Compound & Symmetry & Method & ρλ along the worst axis [×10⁻¹⁶ Ω m²] \\
\hline
Ca2Zn3Sn6 & Cmcm & r2SCAN & 50.8 \\
Sc3Mn2Ga6 & Pnma & r2SCAN & 85.4 \\
Sr3Hf2ZrAs6 & C2/m & r2SCAN & 112 \\
ScHfPSe & R3m & r2SCAN & 109 \\
Sr2AgZn4Ga3 & P-4m2 & r2SCAN & 20.5 \\
Pd2AgAu & I4/mmm & r2SCAN & 12.1 \\
Cu6Au5In & Cmmm & r2SCAN & 9.88 \\
Li4MgPt2Al & P-4m2 & r2SCAN & 15.4 \\
Sr2Mg5Zn4 & C2/m & r2SCAN & 19.3 \\
Zr2CoGa8 & P4/mmm & r2SCAN & 26.5 \\
Ba2Rh2Zn & Immm & r2SCAN & 28.2 \\
Y6RuZn5 & Cmmm & r2SCAN & 25.8 \\
BaPt2Zn2 & I4/mmm & r2SCAN & 22.2 \\
Rh5IrGa6 & Immm & r2SCAN & 16.1 \\
Y2MnFeSi2 & P-4m2 & r2SCAN & 33.9 \\
LiMgTl & P63/mmc & r2SCAN & 12.5 \\